DFT results

At the r2SCAN + SOC level, C30H22F10N2O4 (space group P-1) shows a valence spin splitting of 0.00 meV, a valence spin splitting coefficient α of 0.00 eV Å, a conduction spin splitting of 0.00 meV and a conduction spin splitting coefficient α of 0.00 eV Å.
At the r²SCAN level, Fe3V13 (space group Amm2, No. 38) shows an electrons per atom (filled shells, V 3d) of 4.0, a band centre from the Fermi level (filled shells, V 3d) of -1.58 eV, an electrons per atom (filled shells, Fe 3d) of 6.8 and a band centre from the Fermi level (filled shells, Fe 3d) of -2.32 eV.
According to r2SCAN+rVV10, RhI2Cl (space group C2/m) has an exfoliation energy of 14.0 meV/Å², an exfoliation energy of 65 meV/atom and an exfoliation energy from a better stacking of 15.2 meV/Å².
At the r2SCAN+rVV10 level, IrPd2Se6 (space group C2/m, No. 12) shows an electrons per atom (filled shells, Pd 4d) of 8.7, a band centre from the Fermi level (filled shells, Pd 4d) of -3.93 eV, an electrons per atom (filled shells, Ir 5d) of 7.7, a band centre from the Fermi level (filled shells, Ir 5d) of -2.81 eV, an electrons per atom (filled shells, Se 4p) of 4.2 and a band centre from the Fermi level (filled shells, Se 4p) of -3.54 eV.
According to r²SCAN, Y2RuIrZn (space group Imm2) has a wavelength (dip in reflectance) of 490 nm and a reflectance (dip in reflectance) of 44 %.
According to GGA-PBEsol, PdPt4 (space group R-3m, No. 166) (remark: without LO-TO splitting) has a highest zone-center phonon of 210 cm⁻¹.
According to MACE-MPA-0 (machine-learned potential), Ge4MoNi2Zr (space group P4mm, No. 99) has a formation energy of -0.34 eV per atom.
At the r²SCAN level, Ti2RhIr (space group Cmcm) shows a permittivity at 633 nm (ε1) of 7.6 and a permittivity at 633 nm (ε2) of 24.
At the r²SCAN level, La2O7Sb2 (space group P1, No. 1) shows an electron mass (at 5° from b) of 0.58 m_e, an electron mass (at 5° from a) of 0.67 m_e and an electron mass (at 6° from the normal to the ab plane) of 1.0 m_e.
At the rVV10 level, CSe2 (space group Cmce, No. 64) (at 0.5 GPa) shows a volume of 26.6 Å³ per atom.
At the r²SCAN level, Ac2H2SeTe (space group P-3m1, No. 164) shows an energy above hull of 3 meV/atom, a cohesive energy of 4.38 eV/atom, a density of 7.69 g/cm³ and a formation energy with spin-orbit coupling of -1.618 eV/atom.
According to r2SCAN shifted to the HSE06 gap, Dy(HCO2)3 (space group R3m, No. 160) has a refractive index at long wavelengths of 1.71, an electronic permittivity of 2.93, a refractive index at 589 nm of 1.73, a birefringence at long wavelengths of 0.022, a birefringence at 589 nm of 0.026 and a Abbe number of 55.